Calculations on rock-salt potassium bromide (001) (film thickness 16.4 Å) with DFT-PBEsol yield a freestanding-film absorptance A(589 nm) of 0.000 % and a freestanding-film absorptance A(193 nm) of 14.39 %.